First-principles data

Q: What does DFT (PBEsol) give for AgIn (P-6m2, No. 187)?
A: The room-temperature resistivity is 11 μΩ cm.

Q: What does DFT (PBE) give for NbTa2C3 (P-3m1, No. 164)?
A: The cell volume per atom is 11 Å³/atom.

Task: estimate the PET-OMat-S (machine-learned potential) result for D022 TaAl3 (I4/mmm, No. 139).
Answer: lowest zone-center optical phonon frequency (negative if imaginary) 167.3 cm-1

Task: estimate the DFT (PBEsol) result for antiperovskite Ni3CdC.
Answer: ρ 9.048 g/cm³, mean NN distance 2.061 Å, unit-cell parameter a 3.806 Å and average C-site bond length (6 nearest neighbors) 1.903 Å
When it is measured, a = 3.844 Å (cubic anti-perovskite).

Q: What does r²SCAN+rVV10 give for K2LuSbSe4 (P2/m, No. 10)?
A: The cell volume per atom is 28 Å³/atom.

Task: estimate the hybrid DFT (HSE06) result for Ag2PdCl6 (Fm-3m).
Answer: computed minimum vertical gap between the valence and conduction bands 1.78 eV

Q: What does r²SCAN give for GaN, doped with 10^17.3 cm⁻³ Mg and 10^19 cm⁻³ In, grown at 1400 °C with anion share 1 and 10^0 bar of hydrogen, annealed at 850 °C (remark: hydrogen from H2 or its compound with the anion, whichever gives it the lower chemical potential)?
A: The 300 K Fermi level is 0.199 eV and the acceptor level above the valence band maximum is 0.218 eV.

Q: What does DFT (r2SCAN) give for the (110) surface of TiWAgCu2 (I4mm) (3.8 Å film)?
A: The density of states within about 0.2 eV of the Fermi energy is 1.086 states/eV per atom.